Calculated properties

Within r²SCAN, DyBi2O4Br (P4/mmm, #123) is found to have a mean electron effective mass of 0.27 m_e.
Within vdW-DF2, Nb2Co2GaBi (I-42d, #122) (remark: doubtful) is found to have a mean electron effective mass of 0.47 m_e.
BeZn2S3 (P3m1, #156) was studied in AK13, where its mean electron effective mass equals 0.36 m_e.
Ca4Mn3O3(BO3)3(CO3) (P63) was studied in r²SCAN+U, where its mean electron effective mass equals 3.90 m_e.
Within GGA-PBEsol, AuGeAs (R3m) (remark: doubtful: the gap is so narrow that the bands may be inverted) is found to have a mean electron effective mass of 0.16 m_e.
KLuTe2 (P63/mmc, #194) was studied in GGA-PBEsol, where its mean electron effective mass equals 0.42 m_e.
C7H7ClN4 (P21/c) was studied in r²SCAN+rVV10, where its mean electron effective mass equals 7.60 m_e.
Within r²SCAN+rVV10, Sr3SnCl8 (I4/mmm, #139) is found to have a mean electron effective mass of 1.10 m_e.
LaIn(AsO4)2 (I-4, #82) was studied in r²SCAN, where its mean electron effective mass equals 0.35 m_e.
MgTi2O4 (P21) was studied in r²SCAN+U, where its mean electron effective mass equals 3.70 m_e.
Within r²SCAN+U, SrLaMnSbO6 (Pc, #7) is found to have a mean electron effective mass of 0.54 m_e.
Within r²SCAN, Rb2B10O14(OH)4·H2O (P-1, #2) is found to have a mean electron effective mass of 0.57 m_e.
Within r²SCAN+U, CsU(PO4)2 (C2/m, #12) is found to have a mean electron effective mass of 4.90 m_e.
Within r²SCAN, Pr2O2(CO3) (Cmcm, #63) is found to have a mean electron effective mass of 0.99 m_e.
Cu2HgSiS4 (I-42m) (at 4 GPa) was studied in GGA-PBEsol, where its mean electron effective mass equals 0.15 m_e.
Within GGA-PBEsol, RhC6N6H3 (P-31m) is found to have a mean electron effective mass of 2.02 m_e.